DFT results

We ran an optimally tuned hybrid (PBE-based) on LiCd2InTe4 in I-42m and found that its tuned share of exact exchange at short range is 34.6 % and its spread of the Wannier function that it's tuned on is 3.40 Å².
We ran an optimally tuned hybrid (PBE-based) on Ga$_3$SiCN$_3$ in P3m1, trigonal and found that its tuned share of exact exchange at short range is 24.2 % and its spread of the Wannier function that it's tuned on is 2.26 Å².